Calculated properties

## (C2H10N2)(C4H2O4) (space group P-1)
HSE06 results
calculated energy gap: 4.68 eV

## CaV2(PO4)2 (space group C2/c)
r²SCAN+U results
calculated energy gap: 1.93 eV